In the lab, MgTe (β, wurtzite, P63mc) shows a static permittivity of 6.1. With r2SCAN, we obtain for MgTe (F-43m) an average ion-clamped dielectric constant of 5.00, an orientationally averaged static dielectric constant ε(0) of 7.1, a mean energy ⟨ħω⟩ of the polar phonon modes of 37 meV and a ⟨ħω_ph⟩ of 20 meV.
Calculations on ordered Cd0.25Zn0.75O (P3m1) with r2SCAN yield an average ion-clamped dielectric constant of 5.27.